Simulation summary

cubic InPd2Li (space group Fm-3m) by optB88-vdW => lowest optical phonon frequency at Γ (imaginary shown as negative) 115.2 cm-1